{"formula": "In3SbS4", "sg": "P-1", "xc": "r²SCAN+rVV10", "ρ [g/cm³]": 4.71, "formation energy with respect to competing phases [meV per atom]": 45, "cohesive energy per atom [eV atom⁻¹]": 3.50}
{"formula": "paralstonite barium calcium carbonate", "xc": "DFT (r2SCAN)", "ρ [g/cm³]": 3.70, "formation energy with respect to competing phases [meV per atom]": 0, "cohesive energy per atom [eV atom⁻¹]": 6.08, "experiment": "density 3.6 g/cm³ (paralstonite)"}
{"formula": "ZrTiAg2Cu2In2", "sg": "P-4m2", "xc": "DFT (r2SCAN)", "ρ [g/cm³]": 8.589, "mean NN distance [Å]": 2.794, "length of lattice vector a [Å]": 4.575, "lattice constant c [Å]": 6.572, "mean bond length between the Ag site and its 14 nearest neighbours [Å]": 3.004}
{"formula": "Ag5AlF8", "sg": "I-4", "xc": "DFT (r2SCAN)", "ρ [g/cm³]": 5.33}